Simulation summary

## GaRhZn4 (C2/c, #15)
DFT (r2SCAN) results
zz component of the Rh electric-field-gradient tensor in its principal axis system: 2.15 ×10²¹ V/m²
quadrupole asymmetry parameter for rhodium: 0.46
zz component of the Ga electric-field-gradient tensor in its principal axis system: -12.8 ×10²¹ V/m²
quadrupole asymmetry parameter for gallium: 0.38
Ga quadrupolar coupling constant CQ (absolute value): 53.0 MHz
Ga NQR frequency ν_NQR (highest line): 27.1 MHz

## NbSnY (P4/nmm, #129)
DFT (r2SCAN) results
zz component of the Sn electric-field-gradient tensor in its principal axis system: -1.83 ×10²¹ V/m²
quadrupole asymmetry parameter for tin: 0.00

## BiPO4 (P21/m)
DFT (r2SCAN) results
zz component of the Bi electric-field-gradient tensor in its principal axis system: -25.3 ×10²¹ V/m²
quadrupole asymmetry parameter for bismuth: 0.19
Bi quadrupolar coupling constant CQ (absolute value): 259 MHz
Bi NQR frequency ν_NQR (highest line): 43.0 MHz
zz component of the P electric-field-gradient tensor in its principal axis system: -1.56 ×10²¹ V/m²
quadrupole asymmetry parameter for phosphorus: 0.12

## GdTe2Tl (R-3m, #166)
r2SCAN+rVV10 results
zz component of the Tl electric-field-gradient tensor in its principal axis system: -2.98 ×10²¹ V/m²
quadrupole asymmetry parameter for thallium: 0.01
zz component of the Gd electric-field-gradient tensor in its principal axis system: -0.24 ×10²¹ V/m²
quadrupole asymmetry parameter for gadolinium: 0.45
Gd quadrupolar coupling constant CQ (absolute value): 7.36 MHz
Gd NQR frequency ν_NQR (highest line): 3.80 MHz

## BiMnSbO6 (P-31c)
r2SCAN+U results
zz component of the O electric-field-gradient tensor in its principal axis system: -9.23 ×10²¹ V/m²
quadrupole asymmetry parameter for oxygen: 0.23
O quadrupolar coupling constant CQ (absolute value): 5.72 MHz
O NQR frequency ν_NQR (highest line): 1.70 MHz

## Ag4F7Mg (C2/m, #12)
DFT (r2SCAN) results
zz component of the Mg electric-field-gradient tensor in its principal axis system: -1.46 ×10²¹ V/m²
quadrupole asymmetry parameter for magnesium: 0.73
Mg quadrupolar coupling constant CQ (absolute value): 7.03 MHz
Mg NQR frequency ν_NQR (highest line): 1.94 MHz

## Ag2HgSiSe4 (I-42m)
r2SCAN+rVV10 results
zz component of the Ag electric-field-gradient tensor in its principal axis system: -4.21 ×10²¹ V/m²
quadrupole asymmetry parameter for silver: 0.00
quadrupole asymmetry parameter for silicon: 0.00
zz component of the Se electric-field-gradient tensor in its principal axis system: 22.8 ×10²¹ V/m²
quadrupole asymmetry parameter for selenium: 0.84

## Ga5Sr (I4/mmm, #139)
DFT (r2SCAN) results
zz component of the Sr electric-field-gradient tensor in its principal axis system: 0.34 ×10²¹ V/m²
quadrupole asymmetry parameter for strontium: 0.00
Sr quadrupolar coupling constant CQ (absolute value): 2.53 MHz
Sr NQR frequency ν_NQR (highest line): 0.422 MHz

## MgCu2Si2 (I4/mmm)
DFT (r2SCAN) results
zz component of the Mg electric-field-gradient tensor in its principal axis system: 0.31 ×10²¹ V/m²
quadrupole asymmetry parameter for magnesium: 0.00
Mg quadrupolar coupling constant CQ (absolute value): 1.48 MHz
Mg NQR frequency ν_NQR (highest line): 0.445 MHz
zz component of the Cu electric-field-gradient tensor in its principal axis system: 0.24 ×10²¹ V/m²
quadrupole asymmetry parameter for copper: 0.00

## Bi2Ca2SSc2 (I4/mmm, #139)
r2SCAN+rVV10 results
zz component of the S electric-field-gradient tensor in its principal axis system: 3.00 ×10²¹ V/m²
quadrupole asymmetry parameter for sulfur: 0.00
S quadrupolar coupling constant CQ (absolute value): 5.04 MHz
S NQR frequency ν_NQR (highest line): 2.52 MHz

## AlC2CuTi4 (P-6m2, #187)
DFT (r2SCAN) results
zz component of the Cu electric-field-gradient tensor in its principal axis system: -4.75 ×10²¹ V/m²
quadrupole asymmetry parameter for copper: 0.00
Cu quadrupolar coupling constant CQ (absolute value): 25.3 MHz
Cu NQR frequency ν_NQR (highest line): 12.6 MHz
zz component of the Al electric-field-gradient tensor in its principal axis system: -4.34 ×10²¹ V/m²
quadrupole asymmetry parameter for aluminum: 0.00

## RhS4Ti2 (C2/m, #12)
DFT (r2SCAN) results
zz component of the Rh electric-field-gradient tensor in its principal axis system: 4.18 ×10²¹ V/m²
quadrupole asymmetry parameter for rhodium: 0.69
zz component of the Ti electric-field-gradient tensor in its principal axis system: -1.32 ×10²¹ V/m²
quadrupole asymmetry parameter for titanium: 0.45
Ti quadrupolar coupling constant CQ (absolute value): 7.86 MHz
Ti NQR frequency ν_NQR (highest line): 1.65 MHz

## BiNa2SbSe4 (I-4m2, #119)
r2SCAN+rVV10 results
zz component of the Bi electric-field-gradient tensor in its principal axis system: -5.54 ×10²¹ V/m²
quadrupole asymmetry parameter for bismuth: 0.00
Bi quadrupolar coupling constant CQ (absolute value): 56.5 MHz
Bi NQR frequency ν_NQR (highest line): 9.42 MHz
zz component of the Sb electric-field-gradient tensor in its principal axis system: 0.083 ×10²¹ V/m²
quadrupole asymmetry parameter for antimony: 0.00

## HfSi4Zr5 (P4/m, #83)
DFT (r2SCAN) results
zz component of the Hf electric-field-gradient tensor in its principal axis system: 3.26 ×10²¹ V/m²
quadrupole asymmetry parameter for hafnium: 0.00
Hf quadrupolar coupling constant CQ (absolute value): 266 MHz
Hf NQR frequency ν_NQR (highest line): 57.0 MHz
zz component of the Si electric-field-gradient tensor in its principal axis system: 1.98 ×10²¹ V/m²
quadrupole asymmetry parameter for silicon: 0.35

## AcB2CeO6 (C2/c, #15)
r2SCAN+U results
zz component of the Ac electric-field-gradient tensor in its principal axis system: 14.3 ×10²¹ V/m²
quadrupole asymmetry parameter for actinium: 0.50
zz component of the B electric-field-gradient tensor in its principal axis system: 2.67 ×10²¹ V/m²
quadrupole asymmetry parameter for boron: 0.09
B quadrupolar coupling constant CQ (absolute value): 2.62 MHz
B NQR frequency ν_NQR (highest line): 1.31 MHz

## N2RaV (Cmce, #64)
DFT (r2SCAN) results
zz component of the Ra electric-field-gradient tensor in its principal axis system: -27.7 ×10²¹ V/m²
quadrupole asymmetry parameter for radium: 0.44
zz component of the V electric-field-gradient tensor in its principal axis system: -5.48 ×10²¹ V/m²
quadrupole asymmetry parameter for vanadium: 0.93
V quadrupolar coupling constant CQ (absolute value): 6.89 MHz
V NQR frequency ν_NQR (highest line): 1.34 MHz

## B6Ba7FeO18 (R-3, #148)
r2SCAN+U results
zz component of the Fe electric-field-gradient tensor in its principal axis system: 1.01 ×10²¹ V/m²
quadrupole asymmetry parameter for iron: 0.00
zz component of the B electric-field-gradient tensor in its principal axis system: 2.59 ×10²¹ V/m²
quadrupole asymmetry parameter for boron: 0.21
B quadrupolar coupling constant CQ (absolute value): 2.54 MHz
B NQR frequency ν_NQR (highest line): 1.28 MHz

## Sb3TeI7 (P3m1)
r2SCAN+rVV10 results
zz component of the Sb electric-field-gradient tensor in its principal axis system: -12.0 ×10²¹ V/m²
quadrupole asymmetry parameter for antimony: 0.02
Sb quadrupolar coupling constant CQ (absolute value): 158 MHz
Sb NQR frequency ν_NQR (highest line): 47.4 MHz
zz component of the Te electric-field-gradient tensor in its principal axis system: -1.05 ×10²¹ V/m²
quadrupole asymmetry parameter for tellurium: 0.00

## AgCsTe3Th (Cmcm, #63)
r2SCAN+rVV10 results
zz component of the Cs electric-field-gradient tensor in its principal axis system: 2.93 ×10²¹ V/m²
quadrupole asymmetry parameter for cesium: 0.32
Cs quadrupolar coupling constant CQ (absolute value): 0.243 MHz
Cs NQR frequency ν_NQR (highest line): 0.051 MHz
zz component of the Ag electric-field-gradient tensor in its principal axis system: -1.37 ×10²¹ V/m²
quadrupole asymmetry parameter for silver: 0.43

## Cl2I4NaU (C2, #5)
r2SCAN+U results
zz component of the Na electric-field-gradient tensor in its principal axis system: -0.27 ×10²¹ V/m²
quadrupole asymmetry parameter for sodium: 0.46
Na quadrupolar coupling constant CQ (absolute value): 0.688 MHz
Na NQR frequency ν_NQR (highest line): 0.356 MHz
zz component of the Cl electric-field-gradient tensor in its principal axis system: 6.28 ×10²¹ V/m²
quadrupole asymmetry parameter for chlorine: 0.10

## Ti2NbMo3 (Imma)
DFT (r2SCAN) results
zz component of the Nb electric-field-gradient tensor in its principal axis system: -0.78 ×10²¹ V/m²
quadrupole asymmetry parameter for niobium: 0.21
Nb quadrupolar coupling constant CQ (absolute value): 6.04 MHz
Nb NQR frequency ν_NQR (highest line): 1.00 MHz

## Au4GeLa2Zn3 (P-4m2, #115)
DFT (r2SCAN) results
zz component of the La electric-field-gradient tensor in its principal axis system: 4.19 ×10²¹ V/m²
quadrupole asymmetry parameter for lanthanum: 0.46
La quadrupolar coupling constant CQ (absolute value): 20.9 MHz
La NQR frequency ν_NQR (highest line): 4.38 MHz
zz component of the Ge electric-field-gradient tensor in its principal axis system: -4.85 ×10²¹ V/m²
quadrupole asymmetry parameter for germanium: 0.00

## CrFe2Ir9 (P4/mmm)
DFT (r2SCAN) results
zz component of the Cr electric-field-gradient tensor in its principal axis system: -0.71 ×10²¹ V/m²
quadrupole asymmetry parameter for chromium: 0.00
Cr quadrupolar coupling constant CQ (absolute value): 2.57 MHz
Cr NQR frequency ν_NQR (highest line): 1.28 MHz
quadrupole asymmetry parameter for iron: 0.00

## Bi3Rh2 (P6_3/mmc, #194)
DFT (r2SCAN) results
zz component of the Rh electric-field-gradient tensor in its principal axis system: -1.02 ×10²¹ V/m²
quadrupole asymmetry parameter for rhodium: 0.00